Simulation summary

N1 Sc3 Si1 (#221)
functional: PBE
total magnetic moment: 0.00 μB/formula unit